DFT results

Compound  Symmetry  Method  Remark  Result
MnScGaS4  Pnma  r²SCAN  -  total magnetic moment per formula unit 0.00 μB
HfCa6O8  Fm-3m  r2SCAN0  -  magnetic moment 0.00 μB per formula unit
Zr3HfN2  P-3m1  r²SCAN  -  total magnetic moment 0.77 μB/formula unit
MnH2P3O10·2H2O  P2/c  r2SCAN+U+rVV10  -  net moment per formula unit 0.00 μB
Ni2Te2BrCl  Pmm2  r2SCAN+rVV10  -  total spin moment per formula unit 0.00 μB
Ca3SiO  C2/c  r2SCAN+rVV10  -  total spin moment 0.00 μB per formula unit
TiCuAg2  P4/nmm  r²SCAN  -  net moment 0.00 μB/formula unit
In5Tl6AuCs8  C2/c  r2SCAN+rVV10  -  total magnetic moment per formula unit 0.00 Bohr magnetons
MoVC  P31m  r²SCAN  -  net magnetic moment 0.00 μB per formula unit
Ti3B4C  P63/mmc  r²SCAN  -  total magnetic moment 0.00 μB/formula unit
TiRbF5  Imma  r²SCAN  -  total magnetic moment 0.00 μB per formula unit
Ga31OsSb8As24  Cm  r2SCAN+rVV10  -  magnetic moment per formula unit 0.00 μB
LiTl2O2F3  P-3m1  r2SCAN+rVV10  -  total spin moment 0.00 μB per formula unit
FePtPdNi  R3m  r²SCAN  another spin order may be lower  net magnetic moment 4.57 μB per formula unit
Ag2SeO4  Fddd  HSE06  -  total magnetic moment per formula unit 0.00 Bohr magnetons
In2BaGe2As2  R-3m  r2SCAN+rVV10  -  total magnetic moment 0.00 μB per formula unit
Cr4CN3  Cmmm  LDA  another spin order may be lower  total spin moment 4.89 μB/formula unit
LiVF3  R3c  PBEsol  -  magnetic moment per formula unit 3.0 μB
Pt4CoFe5  Pmmm  r2SCAN+rVV10  -  net magnetic moment 19.12 μB per formula unit
η-Fe6W6C  -  r²SCAN  -  net magnetic moment 14.07 μB per formula unit
CsCl-type HgCa  -  revTPSS  -  net magnetic moment 0.00 μB/formula unit
Fe2NO5  I41/amd  PBEsol  -  total magnetic moment per formula unit 0.00 μB
Nb3BiO9  P21/m  HSE06  -  total magnetic moment 0.00 μB per formula unit
FeYO4  I41/amd  PBE  -  net magnetic moment 0.00 μB per formula unit